{"formula": "tetragonal TbOAt", "sg": "P4/nmm", "xc": "r2SCAN+rVV10", "remark": "4f levels left out", "energy above the convex hull [meV per atom]": 0.0, "theoretical density [g cm⁻³]": 8.56, "DFT+SOC formation energy [eV atom⁻¹]": -2.863}
{"formula": "rhombohedral CsMn2PuCl8", "sg": "R-3", "xc": "r2SCAN+U+rVV10 shifted to the HSE06 gap", "n(0)": 1.68, "ion-clamped dielectric constant": 2.83, "refractive index at 589 nm": 1.70, "long-wavelength Δn": 0.015, "589 nm birefringence": 0.016, "Abbe number": 51}
{"formula": "spinel MgV2O4", "case": "(001)-plane biaxial strain: +1%", "xc": "r2SCAN", "remark": "not the ground state; doubtful: the result may have an error that comes from the set-up or the analysis; without LO-TO splitting", "highest Γ-point phonon frequency [1/cm]": 702}
{"formula": "tetragonal Ba5Hf4O13", "sg": "I4/mmm", "case": "ε_[001] = -2%, uniaxial", "xc": "HSE06", "calculated E_gap [eV]": 5.06}
{"formula": "tetragonal LaY2Ga", "sg": "P4/mmm", "xc": "r2SCAN", "bulk elastic modulus [GPa]": 45}
{"formula": "tetragonal MgTiIrIn", "sg": "P4mm", "xc": "r2SCAN", "size of the Ti NMR quadrupolar coupling CQ [MHz]": 17.5, "highest-frequency Ti NQR line [MHz]": 3.75, "zz component of the In electric-field-gradient tensor in its principal axis system [×10²¹ V/m²]": 0.88, "(Vxx − Vyy)/Vzz at the In site": 0.00, "size of the In NMR quadrupolar coupling CQ [MHz]": 16.4, "highest-frequency In NQR line [MHz]": 2.73}
{"formula": "monoclinic Tl2SnVBr6", "sg": "P21/c", "xc": "r2SCAN+U+rVV10", "average net Bader charge per Tl atom [e]": 0.70, "average net Bader charge per Sn atom [e]": 1.22, "average net Bader charge per V atom [e]": 1.36, "average net Bader charge per Br atom [e]": -0.66}
{"formula": "YTi2Si2", "sg": "I4/mmm", "xc": "r2SCAN", "nearest-neighbour Si–Si distance [Å]": 2.39, "shortest Ti–Si distance [Å]": 2.61, "shortest Y–Si distance [Å]": 3.08}
{"formula": "trigonal Li3HoSb2", "sg": "P-3m1", "case": "Eu_Ho center, Δμ at the growth limit of lowest defect ΔHf", "xc": "r2SCAN with HSE06 band edges", "remark": "further charges may be stable; Its formation energy is below zero at every Fermi level, so either the crystal takes up this defect in bulk, or a competing phase that would limit it isn't listed", "formation energy with the Fermi level at midgap [eV]": -0.25}
{"formula": "orthorhombic CrMo2O6", "sg": "Pnnm", "xc": "r2SCAN+U", "theoretical density [g cm⁻³]": 5.74, "energy above the convex hull of competing phases [meV per atom]": 10, "DOS at the Fermi level [per eV per atom]": 0.02}
{"formula": "orthorhombic YSi3N5", "sg": "P212121", "xc": "r2SCAN", "remark": "without LO-TO splitting", "highest Γ-point phonon frequency [1/cm]": 1224}
{"formula": "Pb2HfZrO6", "sg": "R3", "xc": "r2SCAN", "average volume per atom [A^3/atom]": 14.4}